{"compound": "Y2CoIrB2N2", "space_group": "P-4m2", "method": "DFT (r2SCAN)", "magnetic moment [μB/formula unit]": 0.23}
{"compound": "Mn5CrTi2B2", "space_group": "P4/mbm, No. 127", "method": "DFT (r2SCAN)", "magnetic moment [μB/formula unit]": 6.21}
{"compound": "LaSbO4", "space_group": "C2/c", "method": "hybrid DFT (HSE06)", "magnetic moment [μB/formula unit]": 0.00}
{"compound": "Pt7Mn", "space_group": "Fm-3m, No. 225", "method": "DFT (r2SCAN)", "magnetic moment [μB/formula unit]": 0.00}
{"compound": "NbCoBa2O6", "space_group": "Fm-3m, No. 225", "method": "DFT (r2SCAN)", "magnetic moment [μB/formula unit]": 0.00}
{"compound": "LiGdS2", "space_group": "R-3m, No. 166", "method": "DFT (LDA)", "remark": "other calculations of this phase find no net moment", "magnetic moment [μB/formula unit]": 7.0}
{"compound": "Cr2CaSrF10", "space_group": "I4/mmm, No. 139", "method": "PBE+U", "remark": "another spin order may be lower", "magnetic moment [μB/formula unit]": 6.01}
{"compound": "SnCe", "space_group": "I41/amd, No. 141", "method": "BLYP", "remark": "another spin order may be lower", "magnetic moment [μB/formula unit]": 0.61}
{"compound": "AlFeGe", "space_group": "P42/mmc, No. 131", "method": "DFT (r2SCAN)", "magnetic moment [μB/formula unit]": 0.00}
{"compound": "NiY3B5C2", "space_group": "Cmcm, No. 63", "method": "DFT-PBE", "magnetic moment [μB/formula unit]": 0.00}
{"compound": "Sc2Mn3Ge", "space_group": "Ama2", "method": "DFT (r2SCAN)", "magnetic moment [μB/formula unit]": 0.00}
{"compound": "Ni5O8", "space_group": "C2/m, No. 12", "method": "r²SCAN+U", "magnetic moment [μB/formula unit]": 0.00}
{"compound": "RuZr6Sb2", "space_group": "I4/mmm, No. 139", "method": "DFT (r2SCAN)", "magnetic moment [μB/formula unit]": 0.00}
{"compound": "MnFrCl3", "space_group": "P63/mmc, No. 194", "method": "r²SCAN+rVV10", "remark": "not the ground state", "magnetic moment [μB/formula unit]": 5.0}
{"compound": "WSr2BaO6", "space_group": "R3, No. 146", "method": "DFT (r2SCAN)", "magnetic moment [μB/formula unit]": 0.00}
{"compound": "Ni6Y3Ge2", "space_group": "Im-3m, No. 229", "method": "DFT (r2SCAN)", "magnetic moment [μB/formula unit]": 0.00}
{"compound": "NiC2N2S2", "space_group": "P-1, No. 2", "method": "MN15", "magnetic moment [μB/formula unit]": 0.00}
{"compound": "Cd4SiAs4", "space_group": "P-421c, No. 114", "method": "r²SCAN+rVV10", "magnetic moment [μB/formula unit]": 0.00}
{"compound": "Pd2Ni3Fe3", "space_group": "Cmmm, No. 65", "method": "optPBE-vdW", "remark": "another spin order may be lower", "magnetic moment [μB/formula unit]": 10.88}
{"compound": "Zr2Cu3N2S3", "space_group": "R3m, No. 160", "method": "DFT (r2SCAN)", "magnetic moment [μB/formula unit]": 0.00}
{"compound": "YbPb2Cl6", "space_group": "C2/m, No. 12", "method": "DFT (r2SCAN)", "magnetic moment [μB/formula unit]": 0.00}
{"compound": "Ta2BaCsS6", "space_group": "Cm, No. 8", "method": "DFT-PBEsol", "magnetic moment [μB/formula unit]": 0.00}
{"compound": "Cr2PBr2I", "space_group": "Pmm2, No. 25", "method": "hybrid DFT (HSE06)", "remark": "another spin order may be lower", "magnetic moment [μB/formula unit]": 6.0}
{"compound": "CuRhRaH6", "space_group": "P21/c, No. 14", "method": "r²SCAN+rVV10", "magnetic moment [μB/formula unit]": 0.00}
{"compound": "CoFeNb4", "space_group": "I422, No. 97", "method": "DFT (r2SCAN)", "magnetic moment [μB/formula unit]": 0.00}
{"compound": "FeMg4S5", "space_group": "R-3m, No. 166", "method": "DFT (r2SCAN)", "magnetic moment [μB/formula unit]": 0.00}
{"compound": "CdCu3Si4O12", "space_group": "Im-3, No. 204", "method": "r²SCAN+U", "remark": "the magnetic order is undecided", "magnetic moment [μB/formula unit]": 3.0}
{"compound": "Sc3VFe4", "space_group": "R-3m", "method": "DFT (r2SCAN)", "remark": "doubtful; another spin order may be lower", "magnetic moment [μB/formula unit]": 4.77}
{"compound": "HfMgSc3", "space_group": "P21/m, No. 11", "method": "DFT (r2SCAN)", "magnetic moment [μB/formula unit]": 0.00}
{"compound": "NpLi3Sb2Se6", "space_group": "C2/m, No. 12", "method": "DFT (r2SCAN)", "magnetic moment [μB/formula unit]": 0.00}
{"compound": "FePt", "space_group": "Pm-3m, No. 221", "method": "DFT-PBE", "remark": "not the ground state", "magnetic moment [μB/formula unit]": 3.44}
{"compound": "Ba7RhB6O18", "space_group": "R-3, No. 148", "method": "DFT (r2SCAN)", "magnetic moment [μB/formula unit]": 1.00}